Computed values

Ti2PbN (space group R-3m) was studied in LDA, where its density of states within about 0.2 eV of the Fermi level equals 0.585 states/eV per atom and its mean Fermi velocity equals 4.393 10⁵ m/s.

Within HSE06, Hf$_{3}$Ru$_{4}$Al (space group R$\bar{3}$m) is found to have a density of states within about 0.2 eV of the Fermi level of 0.329 states/eV per atom, a shear modulus (Hill average) of 112.5 GPa, a Young's modulus (Hill average) of 287.8 GPa, an elastic constant C11 of 364.3 GPa, an elastic constant C12 of 134.3 GPa and an elastic constant C13 of 151.8 GPa.

Within r²SCAN+SOC, TiVN (space group P3m1) is found to have a density of states within about 0.2 eV of the Fermi level of 0.376 states/eV per atom and a mean Fermi velocity of 2.421 10⁵ m/s.

Measurements on unstrained CrPt3 (Pm-3m) find an ordered moment of 2.22 μB (for Cr, 300 K, ordered alloy). L12 CrPt$_{3}$ (+1.5% isotropic strain within the (001) plane) was studied in r²SCAN, where its density of states within about 0.2 eV of the Fermi level equals 1.274 states/eV per atom, its mean Fermi velocity equals 3.051 10⁵ m/s, its spin polarisation near the Fermi level equals 50.04 %, its largest spin moment on one atom equals 3.217 μB, its energy relative to the unstrained cell equals 5.839 meV/atom and its mean in-plane stress, positive in tension equals 4.035 GPa.

Ti$_{4}$Ga$_{3}$Al (space group Pmm2) was studied in optB86b-vdW, where its density of states within about 0.2 eV of the Fermi level equals 0.775 states/eV per atom.

LaNi$_{2}$In (space group R$\bar{3}$m) was studied in MS-PBEl, where its density of states within about 0.2 eV of the Fermi level equals 0.732 states/eV per atom and its mean Fermi velocity equals 4.012 10⁵ m/s.

InBiS$_{2}$ (space group R$\bar{3}$m) (+0.8% isotropic strain within the (0001) plane) was studied in PBEsol, where its density of states within about 0.2 eV of the Fermi level equals 0.142 states/eV per atom, its energy relative to the unstrained cell equals 0.896 meV/atom and its mean in-plane stress, positive in tension equals 0.903 GPa.

Within rMS-RPBEl, 1T-tantalum disulfide (-2.25% strain along the [11$\bar{2}$0] axis, no transverse cell relaxation) is found to have a density of states within about 0.2 eV of the Fermi level of 0.465 states/eV per atom and a mean Fermi velocity of 5.628 10⁵ m/s.

Within r²SCAN+rVV10, CoNi2Cu (space group R-3m) is found to have a density of states within about 0.2 eV of the Fermi level of 0.849 states/eV per atom, a mean Fermi velocity of 3.977 10⁵ m/s, a spin polarisation near the Fermi level of -66.06 % and a largest spin moment on one atom of 1.986 μB.

Sc$_{4}$NiAu$_{2}$Ga (space group R$\bar{3}$m) was studied in SG4, where its density of states within about 0.2 eV of the Fermi level equals 0.683 states/eV per atom.

Within r²SCAN, MoCrIr$_{6}$ (space group P4/mmm) (-3% axial strain in the [100] direction) is found to have a density of states within about 0.2 eV of the Fermi level of 0.598 states/eV per atom, a spin polarisation near the Fermi level of 45.36 % and a largest spin moment on one atom of 2.780 μB.

Within rSCAN, BaAl2SnO6 (space group P4/mmm) (remark: doubtful: the average over energy may be far from the value at the Fermi level itself, and can even change the other way) is found to have a density of states within about 0.2 eV of the Fermi level of 0.150 states/eV per atom.